Computed values

BaSn3S4 (Pm) by HSE06+D3 -> calculated VBM–CBM gap 1.1 eV
trigonal Ra$_3$CdNb$_2$O$_9$ (P$\bar{3}$m1) by DFT (r2SCAN) -> electron effective mass for density of states calculations 2.1 m_0, conduction-band effective DOS at 300 K 7.7e+19 cm^-3, ΔE to next CB 0.14 eV, hole mass 2.0 m_0, valence band DOS mass 5.5 m_0, effective density of states in the valence band at 300 K 3.2e+20 cm^-3